C<sub>9</sub>H<sub>12</sub>OS<sub>5</sub> (P-1, triclinic) by r2SCAN+rVV10 => G 6.5 GPa, Young modulus 16.7 GPa, Poisson's coefficient ν 0.27, crystal density 1.68 g/cm3, inverse volume compressibility 11.7 GPa, universal anisotropy index (5G_V/G<sub>R</sub> + K<sub>V</sub>/K<sub>R</sub> − 6) 2.5
CoSc<sub>2</sub>Zr (Cmcm, orthorhombic) by DFT-r2SCAN => G 30.4 GPa, Young modulus 80.9 GPa, Poisson's coefficient ν 0.33, crystal density 4.95 g/cm3, inverse volume compressibility 78.0 GPa, universal anisotropy index (5G_V/G<sub>R</sub> + K<sub>V</sub>/K<sub>R</sub> − 6) 1.1
FeAs4 (C2221) by DFT-r2SCAN => G 86.9 GPa, Young modulus 207 GPa, Poisson's coefficient ν 0.19, crystal density 6.73 g/cm3, inverse volume compressibility 110 GPa, universal anisotropy index (5G_V/G<sub>R</sub> + K<sub>V</sub>/K<sub>R</sub> − 6) 0.38
HfSe<sub>4</sub>Ta (C2/m, monoclinic) by r2SCAN+rVV10 => G 28 GPa, Young modulus 69 GPa